Simulation summary

Within r²SCAN+U, Mn3 O24 P6 Sn2 V1 [R3, rhombohedral] is found to have a principal EFG component V$_{zz}$ at the V site of -9.78 ×10²¹ V/m², an EFG asymmetry parameter η at the V site of 0.00, a V NQCC (absolute value) of 12.3 MHz and a highest ν$_{NQR}$(V) of 2.63 MHz.

Within r²SCAN, Ni1 Pd2 Sc4 [R$\bar{3}$m, rhombohedral] is found to have a principal EFG component V$_{zz}$ at the Ni site of 0.49 ×10²¹ V/m², an EFG asymmetry parameter η at the Ni site of 0.00, a Ni NQCC (absolute value) of 1.93 MHz, a highest ν$_{NQR}$(Ni) of 0.963 MHz, a principal EFG component V$_{zz}$ at the Pd site of -1.04 ×10²¹ V/m² and an EFG asymmetry parameter η at the Pd site of 0.00.

AgTi4S8 [R-3m] was studied in r²SCAN, where its principal EFG component V$_{zz}$ at the Ag site equals -2.63 ×10²¹ V/m² and its EFG asymmetry parameter η at the Ag site equals 0.00.

Within r²SCAN, Rb [Fddd, orthorhombic] is found to have a principal EFG component V$_{zz}$ at the Rb site of -0.52 ×10²¹ V/m², an EFG asymmetry parameter η at the Rb site of 1, a Rb NQCC (absolute value) of 1.67 MHz and a highest ν$_{NQR}$(Rb) of 0.962 MHz.

Within r²SCAN, Ni5Cu2Al [I4/mmm] is found to have a principal EFG component V$_{zz}$ at the Cu site of -0.02 ×10²¹ V/m², a principal EFG component V$_{zz}$ at the Al site of -0.47 ×10²¹ V/m², an EFG asymmetry parameter η at the Al site of 0.00, an Al NQCC (absolute value) of 1.66 MHz and a highest ν$_{NQR}$(Al) of 0.498 MHz.

Ge2 Mn1 Pd8 [Cm, monoclinic] was studied in r²SCAN, where its principal EFG component V$_{zz}$ at the Mn site equals 4.17 ×10²¹ V/m², its EFG asymmetry parameter η at the Mn site equals 0.17, its Mn NQCC (absolute value) equals 33.2 MHz, its highest ν$_{NQR}$(Mn) equals 9.92 MHz, its principal EFG component V$_{zz}$ at the Ge site equals -3.30 ×10²¹ V/m² and its EFG asymmetry parameter η at the Ge site equals 0.89.

Within r²SCAN, Fe1 Ga1 Mn1 [Pnma, orthorhombic] is found to have a principal EFG component V$_{zz}$ at the Mn site of -1.18 ×10²¹ V/m², an EFG asymmetry parameter η at the Mn site of 0.77, a Mn NQCC (absolute value) of 9.39 MHz, a highest ν$_{NQR}$(Mn) of 2.58 MHz, a principal EFG component V$_{zz}$ at the Fe site of 5.31 ×10²¹ V/m² and an EFG asymmetry parameter η at the Fe site of 0.22.

Within r²SCAN, NiPd2Sn4 [C2/m] is found to have a principal EFG component V$_{zz}$ at the Ni site of -2.72 ×10²¹ V/m², an EFG asymmetry parameter η at the Ni site of 0.53, a Ni NQCC (absolute value) of 10.7 MHz, a highest ν$_{NQR}$(Ni) of 5.57 MHz, a principal EFG component V$_{zz}$ at the Pd site of -5.67 ×10²¹ V/m² and an EFG asymmetry parameter η at the Pd site of 0.53.

Ge1 La5 Ru2 [I4/mcm, tetragonal] was studied in r²SCAN, where its principal EFG component V$_{zz}$ at the Ru site equals -4.78 ×10²¹ V/m², its EFG asymmetry parameter η at the Ru site equals 0.23, its Ru NQCC (absolute value) equals 53.2 MHz, its highest ν$_{NQR}$(Ru) equals 15.8 MHz, its principal EFG component V$_{zz}$ at the Ge site equals -2.19 ×10²¹ V/m² and its EFG asymmetry parameter η at the Ge site equals 0.00.

C6 Mn21 W2 [Fm$\bar{3}$m, cubic] was studied in r²SCAN, where its principal EFG component V$_{zz}$ at the W site equals 1.51 ×10²¹ V/m², its EFG asymmetry parameter η at the W site equals 0.74, its principal EFG component V$_{zz}$ at the C site equals 0.58 ×10²¹ V/m² and its EFG asymmetry parameter η at the C site equals 0.02.

Ag2 La2 Y1 [P2$_1$/m, monoclinic] was studied in r²SCAN, where its principal EFG component V$_{zz}$ at the Y site equals 5.42 ×10²¹ V/m² and its EFG asymmetry parameter η at the Y site equals 0.30.

Within r²SCAN+rVV10, Cs2 Mg1 Sb2 Sr1 [Ibam, orthorhombic] is found to have a principal EFG component V$_{zz}$ at the Sb site of -10.5 ×10²¹ V/m², an EFG asymmetry parameter η at the Sb site of 0.71, a Sb NQCC (absolute value) of 138 MHz and a highest ν$_{NQR}$(Sb) of 38.4 MHz.